According to r2SCAN+rVV10, In3Se [Imm2] has an energy above hull of 84 meV/atom, a cohesive energy of 2.90 eV/atom, a states at Fermi level of 0.31 per eV per atom, an unenhanced Sommerfeld coefficient of 2.96 mJ/(mol K²) and a density of 6.60 g/cm³.

According to r2SCAN meta-GGA, Ge₂LaPd [Immm] has an energy above hull of 30 meV/atom, a cohesive energy of 4.80 eV/atom, a states at Fermi level of 0.36 per eV per atom, an unenhanced Sommerfeld coefficient of 3.40 mJ/(mol K²) and a density of 7.73 g/cm³.

At the r2SCAN meta-GGA level, Cu₂Pd₂Ta [C2/m] shows an energy above hull of 24 meV/atom, a cohesive energy of 5.04 eV/atom, a states at Fermi level of 0.28 per eV per atom, an unenhanced Sommerfeld coefficient of 3.30 mJ/(mol K²), a density of 12.35 g/cm³ and a formation energy with spin-orbit coupling of -0.250 eV/atom.

According to r2SCAN meta-GGA, AgAuHfZn [F4̄3m] has an energy above hull of 114 meV/atom, a cohesive energy of 3.77 eV/atom, a states at Fermi level of 0.40 per eV per atom, an unenhanced Sommerfeld coefficient of 3.76 mJ/(mol K²), a density of 13.22 g/cm³ and a formation energy with spin-orbit coupling of -0.254 eV/atom.

According to r2SCAN meta-GGA, BGe₂Ru₃Zr₃ [P6̄2m] has an energy above hull of 13 meV/atom, a cohesive energy of 6.38 eV/atom, a states at Fermi level of 0.35 per eV per atom, an unenhanced Sommerfeld coefficient of 7.47 mJ/(mol K²) and a density of 8.79 g/cm³.

At the r2SCAN meta-GGA level, BaHg [Pm3̄m] shows an energy above hull of 0.0 meV/atom, a cohesive energy of 1.84 eV/atom, a states at Fermi level of 0.69 per eV per atom, an unenhanced Sommerfeld coefficient of 3.26 mJ/(mol K²), a density of 7.77 g/cm³ and a formation energy with spin-orbit coupling of -0.645 eV/atom.

At the r2SCAN meta-GGA level, CaF₈Li₂Lu [I4̄] shows an energy above hull of 67 meV/atom, a cohesive energy of 4.91 eV/atom, a states at Fermi level of 0.78 per eV per atom, an unenhanced Sommerfeld coefficient of 22.0 mJ/(mol K²) and a density of 4.48 g/cm³.

At the r2SCAN meta-GGA level, Ag₂Mg₃Sc₄ [C2/m] shows an energy above hull of 98 meV/atom, a cohesive energy of 3.04 eV/atom, a states at Fermi level of 0.69 per eV per atom, an unenhanced Sommerfeld coefficient of 14.67 mJ/(mol K²) and a density of 3.96 g/cm³.

According to r2SCAN meta-GGA, In₃IrSr [Pnma] has an energy above hull of 18 meV/atom, a cohesive energy of 3.70 eV/atom, a states at Fermi level of 0.52 per eV per atom, an unenhanced Sommerfeld coefficient of 6.10 mJ/(mol K²), a density of 8.39 g/cm³ and a formation energy with spin-orbit coupling of -0.476 eV/atom.

According to r2SCAN meta-GGA, Y3CoPd [P21/m] has an energy above hull of 30 meV/atom, a cohesive energy of 4.63 eV/atom, a states at Fermi level of 0.71 per eV per atom, an unenhanced Sommerfeld coefficient of 8.40 mJ/(mol K²) and a density of 5.96 g/cm³.

At the r2SCAN meta-GGA level, MgRh6Sb4 [P-6m2] shows an energy above hull of 69 meV/atom, a cohesive energy of 4.50 eV/atom, a states at Fermi level of 0.48 per eV per atom, an unenhanced Sommerfeld coefficient of 12.5 mJ/(mol K²), a density of 9.60 g/cm³ and a formation energy with spin-orbit coupling of -0.445 eV/atom.

At the r2SCAN meta-GGA level, MgZn2-type ErRe₂ (remark: 4f levels left out) shows an energy above hull of 0.0 meV/atom, a states at Fermi level of 0.70 per eV per atom, an unenhanced Sommerfeld coefficient of 4.92 mJ/(mol K²), a density of 16.39 g/cm³ and a formation energy with spin-orbit coupling of -0.328 eV/atom.